HSEsol+SOC run on SrMgAu2Ga2 (space group P-3m1) finished: conventional cell volume = 125.1 Å³, number of atoms in the cell = 6
r²SCAN run on Ca2BC2N2(CN) (space group R3m) finished: unit-cell volume (hexagonal axes, 27 atoms) = 448.7 Å³, volume per atom = 16.62 Å³
MACE-MPA-0 (machine-learned potential) run on Li2AgBr3 (space group C2/m) finished: cell volume V = 545.7 Å³, number of atoms in the cell = 24, volume per atom = 22.74 Å³
GFN1-xTB (tight binding) run on GaAlP2 (space group P3m1) finished: volume of the conventional unit cell = 87.70 Å³, number of formula units Z = 1, volume per atom = 21.93 Å³